DFT results

r²SCAN run on AgAuSn₂ (P2₁/m) finished: real part of the dielectric function at 633 nm = -19, dielectric loss factor ε″ at 633 nm wavelength = 25
r²SCAN run on Zr₆C₅N (C2/m) finished: E_f = -1.20 eV per atom
r²SCAN run on Sc₂TiSi (I4̄) (remark: the magnetic order is undecided) finished: maximum on-site magnetic moment = 1.10 μ_B, μ_0M_s = 0.00 T, absolute spin polarisation at the Fermi level = 0.00 %, energy of the lowest non-ferromagnetic order relative to the ferromagnetic state = -4 meV per magnetic atom
r2SCAN with HSE06 band edges run on α-Bi₂Ti₄O₁₁, point defect Va_Ti, 8f site at (0.15, 0.26, 0.02), most favorable growth conditions for the defect (remark: further charges may be stable) finished: E_form at the VBM (q = +2) = 3.31 eV, E_form at the VBM (q = +1) = 4.13 eV, E_form at the VBM (q = 0) = 5.37 eV, E_form at the VBM (q = -1) = 6.74 eV, E_form at the VBM (q = -2) = 7.94 eV, E_form at the VBM (q = -4) = 10.04 eV
r²SCAN run on La₃Cu₃Au (Imm2) finished: modulus of elasticity in shear = 13.7 GPa, E-modulus = 37.9 GPa, Poisson ratio = 0.39, calculated density = 7.89 g/cm³, modulus of hydrostatic compression = 56.0 GPa, universal elastic anisotropy index = 0.55
r2SCAN+D4 run on Sb₈Te₃ (R3̄m) (remark: only rough, in a semimetal) finished: ω_p,mid/ω_p,max (principal values) = 1
GGA-PBEsol run on ordered Sn₀.₂₅Si₀.₇₅ (P6̄m2), ε_[0001] = -0.5%, uniaxial finished: DOS within ~0.2 eV of E_F = 0.119 states/eV per atom, strain energy E_s = 0.268 meV/atom, σ (uniaxial, tension positive) = -0.772 GPa
HSE run on In₅Ga₂AsSb₆ (R3m) finished: theoretical band-gap energy = 0.00 eV
r²SCAN run on La₄RhPtAu₂ (P2/m) finished: d_NN(La–Rh) = 2.92 Å, d_NN(La–Pt) = 2.97 Å, d_NN(La–Au) = 3.12 Å
r²SCAN run on BaIn6Ga2 (P4/mmm) finished: magnitude of the Ga quadrupole coupling constant = 1.11 MHz, maximum gallium nuclear quadrupole resonance (NQR) frequency = 0.553 MHz
r²SCAN run on Na₃TiF₇ (Cm) finished: formation energy relative to the convex hull = 48 meV/atom, atomisation energy per atom = 4.60 eV per atom, calculated density = 2.98 g/cm³
HSEsol run on BaInPdCd (R3m) finished: average volume per atom = 28.0 Å³/atom
r²SCAN run on Li₂UGeSe₄ (P2/m) finished: magnitude of the U spin magnetic moment with spin-orbit coupling = 1.88 μ_B
r2SCAN+rVV10 run on K₂MgNp₂S₆ (C2/m) finished: largest on-site spin moment (sphere-integrated) = 2.93 μ_B
r2SCAN+rVV10 run on Ba₂MgNpS₅ (Cmc2₁) finished: formation energy relative to the convex hull = 18 meV/atom, atomisation energy per atom = 5.06 eV per atom, calculated density = 4.87 g/cm³, ΔH_f (incl. SOC) = -2.103 eV per atom
r²SCAN run on Na₃Tl₃CoO₈ (R3̄m) finished: conduction-band effective mass = 0.96 m_e
GGA-PBEsol run on Nb2MoCo (P4/mmm) finished: min. optical phonon freq. at Γ (imag. as negative) = 113.5 cm-1
r2SCAN+rVV10 run on GaSb(110) on cubic SrZrO₃(110) finished: interfacial work of separation = 1.29 J/m2, closest atomic contact across the interface = 1.92 Å, potential step due to the interface dipole = 1.32 eV
HSE06 with spin–orbit coupling run on GaSb/In₀.₀₆₂₅Al₀.₉₃₇₅P₀.₁₈₇₅Sb₀.₈₁₂₅ heterojunction on a (110) GaSb substrate finished: band offset VBM(first layer) − VBM(second layer) = 0.551 eV, theoretical band gap E_g of the first layer = 0.593 eV, theoretical band gap E_g of the second layer = 1.388 eV
HSE run on Mg2PN3 (Cmc21) finished: theoretical E_g^dir = 5.80 eV, calculated density = 3.13 g/cm³, ΔE vs. competing phases = -243 meV/atom
r²SCAN run on BaSi2O5 (Pnma) finished: dimensionless Fröhlich hole–LO-phonon coupling strength = 9.7, Fröhlich coupling constant α_e = 3.2
r2SCAN+rVV10 run on HgBeTe2 (I-42d), (102) surface finished: surface IP = 5.35 eV
r2SCAN+rVV10 run on BiInTe2 (R-3m), (10-14) surface finished: γ_surf = 0.36 J/m2
r2SCAN+D3 run on amorphous As46S54 (remark: a learned potential made the glass) finished: form. energy = -0.052 eV per atom
GGA-PBEsol run on ordered Sc₀.₇₅Al₀.₂₅N (R3̄m), +2% equibiaxial strain in (0001), other strain components zero finished: theoretical band-gap energy = 0.17 eV
HSE run on C10H13N3O3 (P21) finished: theoretical E_g^dir = 2.52 eV, theoretical band gap including spin-orbit coupling = 2.51 eV
r²SCAN run on WFeB (Pnma) finished: average volume per atom = 10.5 Å³/atom
GGA-PBEsol run on Nb₃VRh₄In₂ (Amm2) finished: E_f = -0.34 eV per atom
r²SCAN run on Pr(OH)₃ (P6₃/m) finished: elastic stiffness C11 = 100 GPa, elastic stiffness C12 = 41.4 GPa, elastic stiffness C13 = 50.1 GPa, elastic stiffness C33 = 155 GPa, elastic stiffness C44 = 16.0 GPa
r²SCAN run on Ta₄Au₂CN (P3̄m1) finished: main component V_zz of the EFG tensor at N = -0.08 ×10²¹ V/m², η_Q(N) = 0.00, magnitude of the N quadrupole coupling constant = 0.039 MHz, maximum nitrogen nuclear quadrupole resonance (NQR) frequency = 0.030 MHz
r2SCAN+rVV10 run on ordered Cs₀.₅Rb₀.₅AuSe (Amm2) finished: a-axis hole effective mass = 0.57 m_e, effective hole mass parallel to b = 0.91 m_e, c-axis hole effective mass = 3.0 m_e
r²SCAN run on NaCu3F6 (Cmmm) finished: theoretical band-gap energy = 0.00 eV